First-principles data

Rb₃AgCl₄ (rubidium silver chloride) (Pm3̄m); GGA-PBEsol; density ρ 3.392 g/cm^3; mean NN distance 3.140 Å; a-axis lattice constant 6.281 Å; average distance between Rb and its 6 nearest neighbours 3.140 Å; average distance between Ag and its 6 nearest neighbours 3.140 Å
BN (F-43m); r2SCAN meta-GGA; density ρ 3.50 g/cm^3; cohesive energy E_c 6.81 eV/atom; vs measured: density = 3.48 g/cm³ (cubic, zincblende, theoretical density), cohesive energy = 309 kcal/mol (cubic, four-coordinate structure)
La2Au2Sn (P4/mbm); r2SCAN meta-GGA; density ρ 9.83 g/cm^3; formation energy with respect to competing phases 8 meV per atom; cohesive energy E_c 4.52 eV/atom; electronic DOS g(E_F) 0.50 per eV per atom
Sc3AlN (Pm-3m); GGA-PBEsol; density ρ 3.50 g/cm^3; electronic DOS g(E_F) 0.46 per eV per atom
Hf-Zr compound HfZr₅ (P6̄2m); r2SCAN meta-GGA; density ρ 7.53 g/cm^3; formation energy with respect to competing phases 27 meV per atom; cohesive energy E_c 5.79 eV/atom; electronic DOS g(E_F) 0.75 per eV per atom
Ba2AuSb (Fm-3m); r2SCAN+rVV10; density ρ 7.15 g/cm^3; cohesive energy E_c 3.87 eV/atom
Na2Tl3GaO4 (P1); r2SCAN meta-GGA; density ρ 6.85 g/cm^3; cohesive energy E_c 3.53 eV/atom
LiScBr₄ (lithium scandium bromide) (P2/c); rev-vdW-DF2; density ρ 3.89 g/cm^3; formation energy with respect to competing phases 30 meV per atom
HfOs₂B₂ (hafnium osmium boride) (Fddd); r2SCAN meta-GGA; density ρ 14.20 g/cm^3; formation energy with respect to competing phases 298 meV per atom; cohesive energy E_c 7.34 eV/atom; electronic DOS g(E_F) 0.33 per eV per atom
hcp cadmium; GGA-PBEsol; density ρ 8.885 g/cm^3; mean NN distance 2.971 Å; a-axis lattice constant 2.971 Å; unit-cell edge length c 5.496 Å; mean distance between the cadmium site and the 12 closest atoms 3.105 Å; vs measured: density = 8.65 g/cm³ (distorted hexagonal), a = 2.979, c = 5.616 Å (hcp, polycrystal, 298 K, powder x-ray diffraction)
Cs-Ba-Sr-Bi compound Cs₂BaSrBi₂ (Pmn2₁); r2SCAN+rVV10; density ρ 5.30 g/cm^3; formation energy with respect to competing phases 7 meV per atom; cohesive energy E_c 2.72 eV/atom
Sr₂La₃Sb₃As (P6₃/mcm); r2SCAN meta-GGA; density ρ 5.83 g/cm^3; formation energy with respect to competing phases 57 meV per atom; cohesive energy E_c 4.28 eV/atom; electronic DOS g(E_F) 0.69 per eV per atom